r2SCAN+rVV10 shifted to the HSE06 gap gives TlMnNpSe3 (P21/m) a refractive index at 589 nm (at 48° from c) of 2.45, a refractive index at 589 nm (at 34° from a) of 2.81 and a refractive index at 589 nm (along b) of 3.52.